## monoclinic NaYb(BH4)4 (C2/c)
r²SCAN results
magnetic moment: 1.00 μB/formula unit

## rhombohedral BaNi2Ge (R-3m)
r²SCAN results
magnetic moment: 0.00 μB/formula unit